DFT results

Crystal & Space group & Theory & Result \\
\hline
WPt$_{4}$Pd & Pmmm, orthorhombic & hybrid DFT (HSE06) & volume of the unit cell 90.44 Å³; number of atoms in the cell 6 \\
TiAgAu2 & P4/mmm & DFT (r2SCAN) & unit-cell volume (4 atoms) 68.88 Å³ \\